Calculated properties

Calculations on the oxygen self-interstitial in amorphous W₂₅O₇₅ (at.%) with hybrid DFT (HSE06) (remark: this method failed its lab check; a learned potential made the glass; often metastable) yield a σ of ε(0/-1) − E_VBM over sites of 0.35 eV.